First-principles data

Ga6NP5 [Pmm2] by GGA-PBEsol → frequency of the lowest Γ-point optical mode (negative values denote imaginary frequencies) 71.46 cm^-1, isotropic average of the lattice thermal conductivity tensor at 300 K 28.49 W m-1 K-1, isotropic average of the lattice thermal conductivity tensor at 300 K in the absence of isotopic disorder 29.56 W m-1 K-1
Sc2AgGa3 [Pmm2, orthorhombic], P = 8 GPa by r²SCAN → frequency of the lowest Γ-point optical mode (negative values denote imaginary frequencies) 86.88 cm^-1
In2GaAlP3Sb [Cm, monoclinic], ε_biax = +2% in the (001) plane by r²SCAN → frequency of the lowest Γ-point optical mode (negative values denote imaginary frequencies) 63.91 cm^-1
LaSbS2F2 [Pmn2_1, orthorhombic], ε_biax = +1.5% in the (001) plane by GGA-PBEsol → frequency of the lowest Γ-point optical mode (negative values denote imaginary frequencies) -53.43 cm^-1, average high-frequency dielectric constant 7.084, long-wavelength index of refraction (isotropic average) 2.662
cubic perovskite BaMoO3 [Pm-3m], +2.4% biaxial strain in the (001) plane by r²SCAN → frequency of the lowest Γ-point optical mode (negative values denote imaginary frequencies) 132.9 cm^-1
MgGaAlSeSTe2 [P1, triclinic], ε_biax = +1% in the (010) plane by GGA-PBEsol → frequency of the lowest Γ-point optical mode (negative values denote imaginary frequencies) 63.20 cm^-1, average high-frequency dielectric constant 7.075, long-wavelength index of refraction (isotropic average) 2.660
Cd4SSe2Te [P-4m2, tetragonal] by WC → frequency of the lowest Γ-point optical mode (negative values denote imaginary frequencies) 26.55 cm^-1
HfAuIn [F-43m, cubic] by PET-OMAD-S (machine-learned potential) → frequency of the lowest Γ-point optical mode (negative values denote imaginary frequencies) 139.6 cm^-1
In3Ga3Al2Sb8 [R3m, rhombohedral] by r²SCAN → frequency of the lowest Γ-point optical mode (negative values denote imaginary frequencies) 21.59 cm^-1, isotropic average of the lattice thermal conductivity tensor at 300 K 11.77 W m-1 K-1, lattice contribution to the thermal conductivity normal to the c axis at 300 K 13.73 W m-1 K-1, κ_ph ∥ c at 300 K 7.835 W m-1 K-1, isotropic average of the lattice thermal conductivity tensor at 300 K in the absence of isotopic disorder 11.91 W m-1 K-1
BaInSnH [P3m1] by PET-OMAD-S (machine-learned potential) → frequency of the lowest Γ-point optical mode (negative values denote imaginary frequencies) 85.25 cm^-1
Heusler ScPd2In [Fm-3m] by PET-OMAD-S (machine-learned potential) → frequency of the lowest Γ-point optical mode (negative values denote imaginary frequencies) 94.09 cm^-1
AgAuS [P2_1/m, monoclinic], ε_biax = +2% in the (100) plane by SevenNet-l3i5+D3(BJ) (machine-learned potential) → frequency of the lowest Γ-point optical mode (negative values denote imaginary frequencies) 21.68 cm^-1